Computed values

At the r2SCAN level, AlAu₂Y₃ (P4/mmm, tetragonal) shows a ΔEf of -0.8 eV per atom.
According to r²SCAN+rVV10, Cd₅Se₄S (P3m1, trigonal) (at T = 300 K) has a median free path ℓ of the phonons that carry heat of 84 nm, a κ-weighted median phonon speed of 1.5 km/s and a median phonon scattering time for heat-carrying modes of 46 ps.
At the r2SCAN level, SnAg₃La₄ (I4/mmm, tetragonal) shows a R(450 nm) of 46 %, a R(550 nm) of 47 %, a R(633 nm) of 57 % and a R(650 nm) of 58 %.
According to LDA, AlCr₂C MAX phase has a local spin moment on Cr of 0.00 μ_B and a local spin moment on C of 0.00 μ_B.